Computed values

1. SrSi6 (P4/mmm): rMS-RPBEl volume of the unit cell (Z = 1) 138.2 Å³, volume per atom 19.74 Å³
2. CrWN2 (P-6m2): PET-OMat-S (machine-learned potential) unit-cell volume 38.27 Å³, number of formula units Z 1, volume per atom 9.568 Å³
3. VSCl (Pmmn): HSE06+D3 volume of the unit cell (6 atoms) 117.7 Å³
4. CuCo3Ni2 (Amm2): r²SCAN unit cell volume 129.2 Å³, number of atoms in the cell 12, volume per atom 10.77 Å³
5. NbRh7 (Fm-3m): MACE-MPA-0 (machine-learned potential) cell volume V 466.8 Å³, number of atoms in the cell 32
6. GaSn2Bi (R3m): r²SCAN unit cell volume (hexagonal axes) 406.8 Å³, number of formula units Z 3
7. Ag3ScF2Cl4 (I4/mmm): r²SCAN cell volume 562.1 Å³, number of formula units Z 2, volume per atom 28.10 Å³
8. Ba2SrCaBi2 (P-4m2): PET-OMat-S (machine-learned potential) conventional cell volume 251.7 Å³, number of atoms in the cell 6